First-principles data

r²SCAN run on Zn3Rh2IrZr3 in P-62m, #189 finished: cell volume V = 150.6 Å³, number of atoms in the cell = 9
GGA-PBEsol run on InKClBr in P4mm, #99 finished: volume of the unit cell (4 atoms) = 111.5 Å³
GGA-PBE run on WRuN in P4/nmm finished: unit cell volume (6 atoms) = 69.82 Å³, volume per atom = 11.64 Å³
r²SCAN run on Lu6O6SeS2 in P-31m, #162 finished: cell volume V = 236.4 Å³, number of atoms in the cell = 15, volume per atom = 15.76 Å³
r²SCAN run on CuAsSe in Pnma, #62 finished: cell volume V = 257.3 Å³, number of atoms in the cell = 12
DFT-LDA run on CuNi in Cmmm, #65 finished: cell volume V = 41.98 Å³, number of atoms in the cell = 4
GGA-PBEsol run on GaIn3Hg2Se8 in C2, #5 finished: conventional cell volume = 776.1 Å³, number of formula units Z = 2
r²SCAN run on Sn2CdSe2Te in P3m1, #156 finished: volume of the conventional unit cell = 165.5 Å³, number of formula units Z = 1
vdW-DF-cx run on beta-tungsten oxide (W10O29) finished: volume of the unit cell (78 atoms) = 1083 Å³, volume per atom = 13.89 Å³
GGA-PBEsol run on Fe3Ni5Pt8 in Amm2 finished: unit cell volume (Z = 2) = 418.1 Å³
r2SCAN+rVV10 run on YOCl in P2_13, #198 finished: unit cell volume = 215.4 Å³, number of atoms in the cell = 12
r²SCAN run on In4Rh5Mg in C2/m, #12 finished: unit-cell volume (20 atoms) = 322.4 Å³
HSE run on PtCoReV in P2/m, #10 finished: volume of the unit cell (4 atoms) = 51.74 Å³
GGA-PBEsol run on Lu3Te2SeH3 in R32, #155 finished: volume of the unit cell (hexagonal axes, Z = 3) = 452.8 Å³
GGA-PBEsol run on Ti3Pb2O8 in C2/m, #12 finished: volume of the unit cell = 351.6 Å³, number of formula units Z = 2
MS-PBEl run on NpCs2Cl6 in Fm-3m, #225 finished: cell volume = 1407 Å³, number of atoms in the cell = 36, volume per atom = 39.08 Å³